DFT results

At the r2SCAN level, MgZrZn17 (R3m, No. 160) shows a density of states at the Fermi energy of 0.21 per eV per atom.
According to r2SCAN, Pd2ZnAl4 (P4/mmm, No. 123) has a density of states at the Fermi energy of 0.24 per eV per atom.
At the r2SCAN level, Pd3Cu2Au3 (Pmmm) shows a density of states at the Fermi energy of 0.36 per eV per atom.
According to r2SCAN, La2Mg4NiPd (Amm2, No. 38) has a density of states at the Fermi energy of 0.56 per eV per atom.
At the r²SCAN+U level, Ag3NpI2Br6 (C2/m, No. 12) shows a density of states at the Fermi energy of 0.48 per eV per atom.
According to r2SCAN, SrIrPdGaSn (P4/nmm) has a density of states at the Fermi energy of 0.49 per eV per atom.
At the r2SCAN level, ordered HfPdAuIn0.5Al0.5 (P-4m2, No. 115) shows a density of states at the Fermi energy of 0.41 per eV per atom.
According to r2SCAN, ErPtGe (Pnma, No. 62) has a density of states at the Fermi energy of 0.37 per eV per atom.
According to r2SCAN, hexagonal NbB2 has a density of states at the Fermi energy of 0.33 per eV per atom.
At the r2SCAN level, Y3RhPd2Sn3 (P-62m, No. 189) shows a density of states at the Fermi energy of 0.38 per eV per atom.
At the r2SCAN level, Sc8CoCu2 (C2/m, No. 12) shows a density of states at the Fermi energy of 0.53 per eV per atom.
According to r2SCAN, Ca8Al (I4/mmm) has a density of states at the Fermi energy of 0.70 per eV per atom.
At the r2SCAN level, BaCoSi2 (R-3m) shows a density of states at the Fermi energy of 0.41 per eV per atom.
At the r2SCAN level, CaAu10Zn2 (Fmmm, No. 69) shows a density of states at the Fermi energy of 0.27 per eV per atom.
According to r2SCAN, NiPt3Al4 (R3) has a density of states at the Fermi energy of 0.17 per eV per atom.
At the r2SCAN level, BaRuSi (P4/nmm) shows a density of states at the Fermi energy of 0.49 per eV per atom.
At the r²SCAN+rVV10 level, Ti2IrS6 (C2/m) shows a density of states at the Fermi energy of 0.26 per eV per atom.
At the r2SCAN level, MgMnAu4Al2 (R-3m, No. 166) shows a density of states at the Fermi energy of 0.25 per eV per atom.
At the r2SCAN level, La6CuAu5 (Immm, No. 71) shows a density of states at the Fermi energy of 0.83 per eV per atom.
According to r2SCAN, Ti2Fe2Ir2ZnAl (P-4m2, No. 115) has a density of states at the Fermi energy of 0.25 per eV per atom.
According to r2SCAN, TiPtCu (Cmcm, No. 63) has a density of states at the Fermi energy of 0.61 per eV per atom.
At the r²SCAN+rVV10 level, CaSb2 (P21/m) shows a density of states at the Fermi energy of 0.20 per eV per atom.
At the r²SCAN+U level, SrAm2Ti2O7 (I4/mmm, No. 139) shows a density of states at the Fermi energy of 0.14 per eV per atom.
According to r²SCAN+rVV10, Ca2NiIr (R3m) has a density of states at the Fermi energy of 0.90 per eV per atom.
According to r2SCAN, PdRhIrS4 (Imma, No. 74) has a density of states at the Fermi energy of 0.59 per eV per atom.
At the r2SCAN level, LaAg2Sn (P63/mmc, No. 194) shows a density of states at the Fermi energy of 0.81 per eV per atom.
At the r2SCAN level, La2Cu4Ga3Al (P-4m2) shows a density of states at the Fermi energy of 0.58 per eV per atom.
According to r2SCAN, LaCuGa5 (P4/mmm) has a density of states at the Fermi energy of 0.38 per eV per atom.
According to r2SCAN, Hf6MnIn2 (P-62m) has a density of states at the Fermi energy of 0.62 per eV per atom.
At the r2SCAN level, KCa2Fe4As4F2 (I4/mmm) shows a density of states at the Fermi energy of 0.41 per eV per atom.
At the r2SCAN level, MoFe3Pt12 (P4/mmm) shows a density of states at the Fermi energy of 0.67 per eV per atom.
According to r2SCAN, YMg15 (P-6m2, No. 187) has a density of states at the Fermi energy of 0.44 per eV per atom.